Simulation summary

Within DFT (r2SCAN), Nd2O6Rb3Tb (C2/m) is found to have a ΔEf of -2.8 eV/atom.